Calculated properties

Compound & Symmetry & Theory & ε′(633 nm) & Im(ε) at 633 nm \\
\hline
orthorhombic Y$_{3}$Pt$_{4}$Al$_{4}$ & Immm & r2SCAN & -5.6 & 16 \\
rhombohedral La$_{2}$Rh$_{2}$Ir$_{5}$ & R-3m & r2SCAN & -9.9 & 34 \\
tetragonal LaNiRhGe$_{2}$ & P4/nmm & r2SCAN & 3.7 & 17 \\
Sr2RhSb2 & C2/m & r2SCAN+rVV10 & 3.6 & 8.9 \\
monoclinic K$_{6}$Au$_{2}$HgO & C2/m & r2SCAN & 2.9 & 4.0 \\
monoclinic Ca$_{3}$Au$_{4}$Al$_{2}$ & C2/m & r2SCAN & -7.2 & 13 \\
tetragonal HoB$_{4}$ & P4/mbm & r2SCAN & 0.67 & 7.5 \\
cubic V$_{6}$GaP & Pm-3 & r2SCAN & 2.8 & 32 \\
tetragonal MnCoRh$_{2}$ & P4/mmm & r2SCAN & -4.6 & 26 \\
tetragonal BaPd$_{2}$As$_{2}$ & P4/nmm & r2SCAN & -5.1 & 7.4 \\
orthorhombic Ba$_{6}$Zn$_{5}$In & Cmmm & r2SCAN & -5.4 & 14 \\
Ti2RhGa & F-43m & r2SCAN & 16 & 30 \\
monoclinic BaAu$_{4}$As$_{2}$ & C2/m & r2SCAN+rVV10 & 6.2 & 16 \\
orthorhombic Zr$_{3}$Ta & Cmcm & r2SCAN & -3.7 & 18 \\
rhombohedral Ti$_{2}$MnPtSb$_{2}$ & R3m & r2SCAN & 17 & 15 \\
orthorhombic Ag$_{4}$Zn$_{8}$In & Pmm2 & r2SCAN & -15 & 19 \\
AuSnF & C2 & r2SCAN & 0.13 & 17 \\
cubic V$_{7}$Ge & Pm-3 & r2SCAN & -3.3 & 32 \\
rhombohedral Sc$_{4}$MgRh$_{2}$Ga & R-3m & r2SCAN & 1.1 & 8.5 \\
monoclinic Ni$_{2}$AlP & P2$_{1}$/c & r2SCAN & 1.7 & 21 \\
monoclinic ScAg$_{2}$Zn$_{2}$ & Cm & r2SCAN & -5.2 & 20 \\
monoclinic Sc$_{3}$GeTe$_{2}$ & C2/c & r2SCAN & 7.5 & 11 \\
C54 TiSi$_{2}$ & - & r2SCAN & 6.9 & 20 \\
hexagonal Fr$_{3}$P & P6$_{3}$/mmc & r2SCAN+rVV10 & 6.0 & 4.4 \\